Computed values

crystal, space group, functional, average volume of uranium atoms by Bader partitioning [Å^3], average volume of antimony atoms by Bader partitioning [Å^3], average volume of arsenic atoms by Bader partitioning [Å^3]
USbAs, #129, r2SCAN, 21.4, 25.9, 27.2